* lanthanum metaborate (C2/c), missing B atom (V_{B}), 4e site (0, 0.78, 0.25): r²SCAN with HSE06 band edges (remark: further charges may be stable) zero phonon line (electron capture at charge -2) 4.30 eV, relaxation energy (electron capture at charge -2) 1.31 eV, mean phonon energy (electron capture at charge -2) 103 meV, classical barrier to nonradiative capture (electron capture at charge -2) 1.70 eV, emission peak if radiative (electron capture at charge -2) 2.99 eV, emission width at 300 K (electron capture at charge -2) 0.88 eV
* C6H14Cl2FeNO5 (P-1): r²SCAN+rVV10 shifted to the HSE06 gap refractive index at long wavelengths 1.63, electronic permittivity 2.65, refractive index at 589 nm 1.66, birefringence at long wavelengths 0.046, birefringence at 589 nm 0.057, Abbe number 26
* Ca2Ga2Al5 (P4/mmm): r2SCAN meta-GGA colour CIELAB (L*) 86, colour CIELAB (a*) -2, colour CIELAB (b*) 0.00, colour CIELAB (C*) 2
* NiB/β-Ga2O3 (001) interface: r²SCAN with HSE06 band edges (remark: this method failed its lab check) electron barrier 0.50 eV, hole barrier 3.68 eV
* AlCaMgPt2 (I-4m2): r2SCAN meta-GGA (remark: metallic, and in good metals electrons carry most of the heat) electronic thermal conductivity by Wiedemann Franz at 300 K 77 W/(m K), bulk over shear modulus 3.34, longitudinal sound speed 4.08 km/s, transverse sound speed 1.89 km/s, mean sound speed 2.12 km/s, Debye temperature 235 K, minimum lattice thermal conductivity 0.60 W/(m K)
* AuNNbTi2 (P4/mmm): r2SCAN meta-GGA unscreened plasma energy of free electrons 2.39 eV, least unscreened plasma energy over polarisations 2.22 eV, lowest plasmon 13.27 eV, sunlight absorbed by an opaque piece 43 %, daylight through a 10 nm film 19 %, width of hyperbolic range 0.00 eV
* Ag2CaLa (P4/mmm): r2SCAN meta-GGA resistivity times mean free path along worst axis 12.6 ×10⁻¹⁶ Ω m²
* HgUO4 (Cmmm): r²SCAN+rVV10 elastic constant (C11) 277 GPa, elastic constant (C12) 37.7 GPa, elastic constant (C13) 128 GPa, elastic constant (C22) 81.2 GPa, elastic constant (C23) 19.3 GPa, elastic constant (C33) 224 GPa
* Au3Cu2V (P4/mmm): HSE06 hybrid DFT (remark: not the ground state; doubtful) density of states within about 0.2 eV of the Fermi level 0.445 states/eV per atom
* Mn4RhS8 (C2/m), 300 K: r2SCAN meta-GGA median free path (heat carriers) 39 nm, median speed (heat carriers) 2.8 km/s, median lifetime (heat carriers) 13 ps
* La3SnO (Pm-3m), +1.6% biaxial strain in the (001) plane, other dimensions held: DFT (PBEsol) density of states within about 0.2 eV of the Fermi level 1.007 states/eV per atom, energy relative to the unstrained cell 7.144 meV/atom, mean in-plane stress, positive in tension 2.737 GPa
* CdF5Lu (P21/c): PBE0 volume 12.8 Å³/atom